DFT results

Formula & Space group & Theory & Result \\
\hline
BaGa₅Si₃ & Pbcm & r2SCAN & volume of the unit cell (Z = 8) 1536 Å³ \\
Ba2TiSi2O8 & P4bm & MACE-MPA-0 (machine-learned potential) & volume of the unit cell (26 atoms) 396.8 Å³; volume per atom 15.26 Å³ \\
Ag₅PBr₂ & R-3m & MACE-MPA-0 (machine-learned potential) & volume of the unit cell (hexagonal axes, Z = 3) 555.1 Å³ \\
SrCu₂S₂ & I4₁/amd & r2SCAN & volume of the unit cell 442.0 Å³; number of formula units Z 4; volume per atom 22.10 Å³ \\